monoclinic ZnFe₂(SeO₃)₄ (Pc) was studied in r2SCAN+U, where its magnetic moment equals 0.00 μB per formula unit.
CuSnCl6 (R-3) was studied in DFT (PBEsol) (remark: another spin order may be lower), where its magnetic moment equals 1.00 μB per formula unit.
Within r2SCAN+rVV10, monoclinic SiBrF₃ (P2₁) is found to have a magnetic moment of 0.00 μB per formula unit.
Within DFT (PBEsol), AlB2-type silver diboride is found to have a magnetic moment of 0.00 μB per formula unit.